Simulation summary

| formula | symmetry | system | functional | result |
|---|---|---|---|---|
| CaZn2S2Te | P3m1 | - | GLLB-SC | harmonic average of the effective mass of holes over crystal directions 0.330 m0 |
| As4SO7 | P-1 | at 3 GPa | rev-vdW-DF2 | harmonic average of the effective mass of holes over crystal directions 1.105 m0 |
| MgHgZn2S4 | R3m | - | LDA | harmonic average of the effective mass of holes over crystal directions 0.408 m0 |
| AgAlO2 | Pna21 | - | vdW-DF-C09 | harmonic average of the effective mass of holes over crystal directions 2.277 m0 |
| tetragonal LiInSe₂ | P4̄m2 | - | r²SCAN | harmonic average of the effective mass of holes over crystal directions 0.488 m0 |
| tetragonal ordered CsK₀.₅Rb₀.₅Se | P4̄m2 | - | GGA-PBEsol | harmonic average of the effective mass of holes over crystal directions 2.001 m0; Voigt–Reuss–Hill shear modulus 5.44 GPa; E_VRH 14.54 GPa; stiffness matrix element C11 21.74 GPa; stiffness matrix element C12 13.05 GPa |
| monoclinic PdGeS₄ | P2/m | - | optPBE-vdW | harmonic average of the effective mass of holes over crystal directions 0.801 m0 |
| BSe | R-3m | at 3 GPa | PBEsol+D3 | harmonic average of the effective mass of holes over crystal directions 0.469 m0 |